Calculated properties

We ran DFT-HSE06 on ScCo2In [Fm-3m] and found that its volume of the conventional unit cell is 232.0 Å³ and its number of atoms in the cell is 16. When β-MoGe2 [No. 139] is calculated with PET-OMat-S (machine-learned potential), the volume of the conventional unit cell is 92.32 Å³, the number of formula units Z is 2 and the volume per atom is 15.39 Å³. When Be(HCO3)2 [No. 20] is calculated with r2SCAN+rVV10, the volume of the conventional unit cell (Z = 8) is 841.3 Å³. When LaRuRhSi2 [No. 119] is calculated with DFT-r2SCAN, the volume of the conventional unit cell (Z = 2) is 177.4 Å³.